DFT (r2SCAN) run on HfTiZnC in R3m finished: quadrupole coupling size (Ti) = 16.9 MHz, highest NQR line (Ti) = 3.61 MHz, field gradient Vzz (Zn) = -8.72 ×10²¹ V/m², field gradient's asymmetry (Zn) = 0.00, quadrupole coupling size (Zn) = 25.7 MHz, highest NQR line (Zn) = 7.72 MHz
r²SCAN+rVV10 run on RbBiPo2 in R-3m finished: quadrupole coupling size (Bi) = 2.24 MHz, highest NQR line (Bi) = 0.374 MHz, field gradient Vzz (Po) = -12.0 ×10²¹ V/m², field gradient's asymmetry (Po) = 0.00
DFT (r2SCAN) run on Ba2Mg2Zn3 in C2/m finished: quadrupole coupling size (Mg) = 2.99 MHz, highest NQR line (Mg) = 0.859 MHz
r²SCAN+rVV10 run on RbIrCl6 in R-3m finished: quadrupole coupling size (Cl) = 42.8 MHz, highest NQR line (Cl) = 21.8 MHz